Calculated properties

| compound | symmetry | theory | result |
|---|---|---|---|
| tetragonal AlY2 | I4/mcm | PBEsol | unit-cell volume 326.5 Å³; number of formula units Z 4; volume per atom 27.21 Å³ |
| Pt | Fm-3m | PBEsol | unit-cell volume 60.04 Å³; number of atoms in the cell 4 |
| orthorhombic NbLuBaO5 | Amm2 | HSE06 | unit-cell volume 233.9 Å³; number of formula units Z 2 |
| C26H30N12O8 | P-1 | r²SCAN+rVV10 | unit-cell volume (76 atoms) 676.4 Å³ |